First-principles data

Task: estimate the DFT-HSE06 result for BaYSe2F [#123].
Answer: effective mass of electrons 0.34 m_0